[MACE-MPA-0 (machine-learned potential)] Ta4Co7Ge6 in Im-3m: cell volume = 457.7 Å³, number of formula units Z = 2
[r2SCAN] RbEuW2O8 in No. 15: conventional cell volume (Z = 4) = 659.5 Å³
[PBE+U] Na2B2MnO6 in No. 148: unit cell volume (hexagonal axes, 33 atoms) = 337.6 Å³
[PET-OMAD-S (machine-learned potential)] La6P2SeS3 in No. 5: unit cell volume = 620.4 Å³, number of formula units Z = 2
[PBEsol] Si2CGe in No. 156: cell volume = 120.5 Å³, number of atoms in the cell = 8, volume per atom = 15.07 Å³
[r²SCAN+rVV10] C12H16AgClN4O6 in No. 114: volume of the conventional unit cell = 847.2 Å³, number of formula units Z = 2
[r²SCAN+rVV10] AgPdTe4 in No. 12: unit-cell volume (Z = 2) = 308.6 Å³
[r2SCAN] FePt3Sb8 in No. 10: unit-cell volume (12 atoms) = 278.0 Å³
[r2SCAN] K2Pd2In in P4/nmm: unit cell volume (50 atoms) = 2003 Å³
[r²SCAN+rVV10] Cs2PdAs2 in No. 63: cell volume = 663.0 Å³, number of atoms in the cell = 20
[HSE06] chalcopyrite CuGaSe2: volume of the conventional unit cell (16 atoms) = 354.6 Å³, volume per atom = 22.16 Å³
[MACE-MPA-0 (machine-learned potential)] Sc4Ir3RhPt4Zn4 in No. 215: unit cell volume (Z = 1) = 249.3 Å³, volume per atom = 15.58 Å³